r2SCAN gives rhombohedral ZrNb₂V₉ (No. 166) a plasma frequency of 2.12 eV, a rms Fermi velocity of 1.54 ×10⁵ m/s, a resistivity times mean free path of 19.4 ×10⁻¹⁶ Ω m², a lowest plasma frequency of 1.65 eV, a highest plasma frequency of 2.32 eV and a resistivity times mean free path along best axis of 16.9 ×10⁻¹⁶ Ω m².